With r2SCAN+rVV10, we obtain for trigonal Gd2GeI2 [P-3m1] (remark: without LO-TO splitting) a highest optical phonon frequency at Γ of 196 cm-1.